Simulation summary

Ti-Ru compound Ti3Ru (Fm-3m), pressure: 5 GPa | DFT (r2SCAN) | total magnetic moment per atom 0.71 Bohr magnetons per atom
V2Au3 (P4/nmm) | DFT-PBEsol (remark: doubtful: the cells may be in different spin or electronic states, so their differences needn't come from the stated change) | total magnetic moment per atom 0.17 Bohr magnetons per atom
Fe-Al compound Fe4Al3 (I4/mmm) | DFT (r2SCAN) | total magnetic moment per atom 0.00 Bohr magnetons per atom
lithium nickel oxide (LiNiO2) (C2/m) | r2SCAN+U | total magnetic moment per atom 0.00 Bohr magnetons per atom